DFT results

the La-Y-In compound LaY<sub>5</sub>In<sub>6</sub> [Immm, orthorhombic] was studied in r²SCAN, where its bandwidth of hyperbolic dispersion equals 0.00 eV and its avg. Im ε<sub>inter</sub> for λ from 800 to 2500 nm equals 33.
Within r²SCAN, the calcium osmium silicide CaOsSi [P4/nmm, tetragonal] is found to have a bandwidth of hyperbolic dispersion of 0.13 eV and an avg. Im ε<sub>inter</sub> for λ from 800 to 2500 nm of 24.
the Sr-Ni-Rh compound SrNi<sub>2</sub>Rh [R-3m, rhombohedral] was studied in r²SCAN, where its bandwidth of hyperbolic dispersion equals 0.00 eV and its avg. Im ε<sub>inter</sub> for λ from 800 to 2500 nm equals 38.
Within r²SCAN, the Sr-Ir-Zn-Sn compound SrIrZnSn [R3m, rhombohedral] is found to have a bandwidth of hyperbolic dispersion of 0.07 eV and an avg. Im ε<sub>inter</sub> for λ from 800 to 2500 nm of 33.
Within r²SCAN, Sc5Ga4Al [P4/mmm] is found to have a bandwidth of hyperbolic dispersion of 0.00 eV and an avg. Im ε<sub>inter</sub> for λ from 800 to 2500 nm of 27.
Within r²SCAN, the Ba-Zn-In compound Ba<sub>2</sub>ZnIn [P4/mmm, tetragonal] is found to have a bandwidth of hyperbolic dispersion of 0.00 eV and an avg. Im ε<sub>inter</sub> for λ from 800 to 2500 nm of 32.
Within r²SCAN, the Ta-Nb-Mo compound Ta<sub>4</sub>Nb<sub>3</sub>Mo [P4/mmm, tetragonal] is found to have a bandwidth of hyperbolic dispersion of 0.00 eV and an avg. Im ε<sub>inter</sub> for λ from 800 to 2500 nm of 16.
Within r²SCAN, Ca2LaAg3 [P4/mmm] is found to have a bandwidth of hyperbolic dispersion of 0.00 eV and an avg. Im ε<sub>inter</sub> for λ from 800 to 2500 nm of 29.
the Mg-Pt-Al compound Mg<sub>3</sub>Pt<sub>3</sub>Al [Cmmm, orthorhombic] was studied in r²SCAN, where its bandwidth of hyperbolic dispersion equals 0.00 eV and its avg. Im ε<sub>inter</sub> for λ from 800 to 2500 nm equals 33.
Within r²SCAN, GeLaSi [Imma, orthorhombic] is found to have a bandwidth of hyperbolic dispersion of 0.00 eV and an avg. Im ε<sub>inter</sub> for λ from 800 to 2500 nm of 40.
Within r²SCAN, SrPtCu [Imma] is found to have a bandwidth of hyperbolic dispersion of 0.00 eV and an avg. Im ε<sub>inter</sub> for λ from 800 to 2500 nm of 37.
Within r²SCAN, Sr4Pd3In [Pmm2] is found to have a bandwidth of hyperbolic dispersion of 0.00 eV and an avg. Im ε<sub>inter</sub> for λ from 800 to 2500 nm of 26.